Compound & Symmetry & Theory & V/N [Å^3/atom] \\
\hline
ScB2N3 & Amm2, orthorhombic & DFT-PBEsol & 9.9 \\